Computed values

We ran r2SCAN on CuPt2Zn [No. 225] and found that its per-atom electron population of the occupied Pt(5d) states is 9.3, its centroid of the occupied Pt 5d PDOS (EF = 0) is -3.16 eV, its per-atom electron population of the occupied Cu(3d) states is 9.8, its centroid of the occupied Cu 3d PDOS (EF = 0) is -2.37 eV, its per-atom electron population of the occupied Zn(3d) states is 10 and its centroid of the occupied Zn 3d PDOS (EF = 0) is -7.22 eV. We ran HISS on Cu4Ni2Sb3Sn3 [No. 155] (under biaxial strain of +1% in the (11-20) plane) and found that its electronic density of states near the Fermi level (within about 0.4 eV) is 0.312 states/eV per atom, its strain energy per atom is 1.403 meV atom⁻¹ and its mean in-plane normal stress in the tension-positive convention is 1.216 GPa.